barium arsenide [R-3c]; r2SCAN+rVV10 shifted to the HSE06 gap; computed absorption onset relative to the band gap 0.24 eV; photon energy hν at the 10 per micron onset of direct absorption 2.07 eV; direct-transition absorption coefficient α(589 nm) 13 per μm; limiting efficiency of a 0.5-micrometre-thick solar cell based on the direct absorption spectrum 26.2 %
Na3NdPm2Te6 [C2/m]; r2SCAN+rVV10 shifted to the HSE06 gap (remark: 4f levels left out); computed absorption onset relative to the band gap 0.98 eV; photon energy hν at the 10 per micron onset of direct absorption 2.75 eV; direct-transition absorption coefficient α(589 nm) 0.00 per μm; limiting efficiency of a 0.5-micrometre-thick solar cell based on the direct absorption spectrum 5.3 %
UP2O8I [C2/m]; r2SCAN shifted to the HSE06 gap; computed absorption onset relative to the band gap 0.16 eV; photon energy hν at the 10 per micron onset of direct absorption 2.62 eV; direct-transition absorption coefficient α(589 nm) 0.17 per μm; limiting efficiency of a 0.5-micrometre-thick solar cell based on the direct absorption spectrum 16.3 %
C18H32MnN2O8P2 [P-1]; r2SCAN+rVV10 shifted to the HSE06 gap; computed absorption onset relative to the band gap 0.04 eV; photon energy hν at the 10 per micron onset of direct absorption 5.41 eV; direct-transition absorption coefficient α(589 nm) 0.00 per μm; limiting efficiency of a 0.5-micrometre-thick solar cell based on the direct absorption spectrum 3.9 %
intermetallic Sr3Ca4Sn4 [Immm]; r2SCAN shifted to the HSE06 gap with spin–orbit coupling; computed absorption onset relative to the band gap 0.29 eV; photon energy hν at the 10 per micron onset of direct absorption 1.29 eV; direct-transition absorption coefficient α(589 nm) 52 per μm; limiting efficiency of a 0.5-micrometre-thick solar cell based on the direct absorption spectrum 3.8 %
silicon phosphide [R-3m]; r2SCAN+rVV10 shifted to the HSE06 gap; computed absorption onset relative to the band gap 1.62 eV; photon energy hν at the 10 per micron onset of direct absorption 2.91 eV; direct-transition absorption coefficient α(589 nm) 0.00 per μm; limiting efficiency of a 0.5-micrometre-thick solar cell based on the direct absorption spectrum 2.6 %
CsLuNb6Cl18 (cesium lutetium niobium chloride) [P-31c]; r2SCAN shifted to the HSE06 gap; computed absorption onset relative to the band gap 0.00 eV; photon energy hν at the 10 per micron onset of direct absorption 1.48 eV; direct-transition absorption coefficient α(589 nm) 0.00 per μm; limiting efficiency of a 0.5-micrometre-thick solar cell based on the direct absorption spectrum 19.5 %
Ba2PoO4 [I4/mmm]; r2SCAN shifted to the HSE06 gap; computed absorption onset relative to the band gap 0.00 eV; direct-transition absorption coefficient α(589 nm) 9.4 per μm; limiting efficiency of a 0.5-micrometre-thick solar cell based on the direct absorption spectrum 30.1 %
SmBi2O4I [P4/mmm]; r2SCAN shifted to the HSE06 gap (remark: 4f levels left out); computed absorption onset relative to the band gap 0.50 eV; photon energy hν at the 10 per micron onset of direct absorption 3.48 eV; direct-transition absorption coefficient α(589 nm) 0.00 per μm; limiting efficiency of a 0.5-micrometre-thick solar cell based on the direct absorption spectrum 8.1 %
Ag4HfSe4 [I-42m]; r2SCAN+rVV10 shifted to the HSE06 gap; computed absorption onset relative to the band gap 0.49 eV; photon energy hν at the 10 per micron onset of direct absorption 3.45 eV; direct-transition absorption coefficient α(589 nm) 0.00 per μm; limiting efficiency of a 0.5-micrometre-thick solar cell based on the direct absorption spectrum 11.6 %
Mg2BiBr (magnesium bismuth bromide) [Cmcm]; r2SCAN shifted to the HSE06 gap with spin–orbit coupling; computed absorption onset relative to the band gap 0.11 eV; photon energy hν at the 10 per micron onset of direct absorption 2.29 eV; limiting efficiency of a 0.5-micrometre-thick solar cell based on the direct absorption spectrum 28.4 %
LaCoN3 (lanthanum cobalt nitride) [P-1]; r2SCAN shifted to the HSE06 gap; computed absorption onset relative to the band gap 0.24 eV; photon energy hν at the 10 per micron onset of direct absorption 2.01 eV; direct-transition absorption coefficient α(589 nm) 14 per μm; limiting efficiency of a 0.5-micrometre-thick solar cell based on the direct absorption spectrum 21.2 %